Calculated properties

At the Boltzmann equation in r2SCAN+U level, GaMoO3 in C2/c (remark: without scattering by spins) shows a ratio of the best direction's lattice thermal conductivity to the worst's at 300 K by the Boltzmann equation in r2SCAN+U of 1.48, a lattice thermal conductivity in its worst direction at 300 K by the Boltzmann equation in r2SCAN+U of 11.83 W/(m K) and a mean lattice thermal conductivity in r2SCAN+U at 300 K of 14.49 W/(m K).
According to Boltzmann equation in r2SCAN+U, BaV3O8 in P21/m (remark: without scattering by spins) has a ratio of the best direction's lattice thermal conductivity to the worst's at 300 K by the Boltzmann equation in r2SCAN+U of 2.27, a lattice thermal conductivity in r2SCAN+U at 300 K in the worst direction of 0.87 W/(m K) and a mean lattice thermal conductivity at 300 K by the Boltzmann equation in r2SCAN+U of 1.38 W/(m K).